Computed values

| crystal | space group | functional | complexity factor of the holes in HSE06 | hole mass in HSE06, in the lightest direction [mₑ] | hole mass in HSE06, in the heaviest direction [mₑ] | least vertical distance from the holes' band to the next, near its edge, in HSE06 [eV] | assured complexity factor of the holes in HSE06 | assured density-of-states mass of the holes in HSE06 [mₑ] |
|---|---|---|---|---|---|---|---|---|
| TlGeF3 | No. 160 | HSE06 | 2.4 | 1.93 | 2.20 | 2.98 | 2.2 | 3.15 |